DFT results

HfCrAl5 [#123]; r2SCAN meta-GGA; volume of the conventional unit cell: 119.2 Å³; number of atoms in the cell: 7
B2AsSb [#160]; DFT (PBEsol); cell volume V (hexagonal axes): 189.1 Å³; number of atoms in the cell: 12; volume per atom: 15.75 Å³
GdMg3Be(BF4)7F4 [#1]; r²SCAN+rVV10; conventional cell volume (Z = 1): 474.8 Å³; volume per atom: 10.79 Å³
beta-Ca2SiO4; r2SCAN meta-GGA; unit cell volume (Z = 4): 342.7 Å³